First-principles data

## orthorhombic NiP₂ (nickel diphosphide) (Pnnm)
GGA-PBEsol results
cell volume V: 80.58 Å³
number of atoms in the cell: 6
volume per atom: 13.43 Å³

## rhombohedral Sr₃In₄O₉ (R32)
r²SCAN results
cell volume V (hexagonal axes, 48 atoms): 708.3 Å³

## Nb2VRh (P42/mmc)
r²SCAN results
cell volume V: 128.1 Å³
number of formula units Z: 2

## tetragonal HfPbO₄ (I4₁md)
r²SCAN results
cell volume V: 319.1 Å³
number of atoms in the cell: 24

## orthorhombic LiO (lithium peroxide) (Pnma)
r2SCAN+rVV10 results
cell volume V (16 atoms): 127.3 Å³

## tetragonal Li₃SbO₄ (lithium orthoantimonate) (I4/mmm)
GGA-PBE results
cell volume V: 157.7 Å³
number of formula units Z: 2

## tetragonal SrMgH₄ (P4/mmm)
PET-OMat-S (machine-learned potential) results
cell volume V (Z = 1): 75.31 Å³

## rhombohedral In₃AlP₃Bi (R3m)
PET-OMAD-S (machine-learned potential) results
cell volume V (hexagonal axes): 639.9 Å³
number of atoms in the cell: 24
volume per atom: 26.66 Å³

## monoclinic HgPb₂ICl₃ (Cm)
GGA-PBEsol results
cell volume V (14 atoms): 500.0 Å³

## tetragonal CuAlTeS (P4̄)
GGA-PBEsol results
cell volume V: 355.1 Å³
number of atoms in the cell: 16

## rhombohedral YSbO₃ (R3m)
GGA-PBEsol results
cell volume V (hexagonal axes, Z = 3): 261.2 Å³
volume per atom: 17.41 Å³

## Ba2SrWO6 (Fm-3m)
r²SCAN results
cell volume V (40 atoms): 638.4 Å³